| Compound | Space group | Theory | Result |
|---|---|---|---|
| LiPd2Pb | Fm-3m | DFT (PBE) | cell volume V (Z = 4) 274.1 Å³ |
| SrIrO3 | P6322 | r2SCAN meta-GGA | cell volume V 429.6 Å³; number of formula units Z 6; volume per atom 14.32 Å³ |
| monoclinic Y₂Te₄O₁₁ | C2/c, monoclinic | HSE06 hybrid DFT | unit-cell volume (68 atoms) 998.9 Å³ |
| cubic Y₃PbC | Pm3̄m, cubic | PET-MAD-S 1.6 (machine-learned potential) | unit cell volume 118.5 Å³; number of atoms in the cell 5 |
| orthorhombic Sc₂Os₅B₄ | Pbam, orthorhombic | r2SCAN meta-GGA | volume of the unit cell (22 atoms) 259.2 Å³ |
| fcc calcium metal | - | OFR2 | cell volume V (4 atoms) 165.3 Å³ |
| trigonal Cu₃CeBi₂ | P3̄m1, trigonal | PET-OMat-S (machine-learned potential) | conventional cell volume 129.5 Å³; number of atoms in the cell 6 |
| tetragonal LiAcSb₂ | P4/nmm, tetragonal | r2SCAN+rVV10 | conventional cell volume 227.6 Å³; number of atoms in the cell 8 |